amorphous Sb17Ge10Te73 by r²SCAN with HSE06's shift (remark: a learned potential made the glass; this method failed a lab check: Tauc gap, between like materials) → theoretical Tauc gap 0.561 eV
Ba3LaFe2O9 [P-3m1] by r²SCAN+U → resistivity times mean free path along worst axis 43.1 ×10⁻¹⁶ Ω m², spin polarisation of current 100 %